DFT results

[r2SCAN] CPV2 MAX phase (space group P6_3/mmc), neutral phosphorus vacancy defect (Va_P), P-rich regime: E_f = 1.8 eV
[HSE06] rhombohedral CNRb (space group R3m): density = 2.732 g/cc, average nearest-neighbor distance = 1.792 Å, a-axis lattice constant = 5.617 Å, c lattice constant = 7.442 Å, average Rb-site bond length (8 nearest neighbors) = 3.266 Å [observed: CNRb (Fm-3m): density = 2.3 g/cm³]
[r²SCAN shifted to the HSE06 gap] monoclinic C2Ce2N4O (space group C2/c): real part of the refractive index at 589 nm with the electric field 30° off the a axis = 1.87, refractive index at 589 nm for light polarized along b = 2.01, refractive index at 589 nm at 45° to the c axis = 2.17
[r²SCAN with HSE06 band edges] corundum-type Mg4O9Ta2, tantalum antisite on the magnesium site (TaMg), crystallographic site 4d, x/a = 1/3, y/b = 2/3, z/c = 0.31: acceptor ionization energy (0/−) = 5.09 eV, (0/−) defect level below the bottom of the conduction band = 0.86 eV, (−/2−) defect level above the top of the valence band = 5.76 eV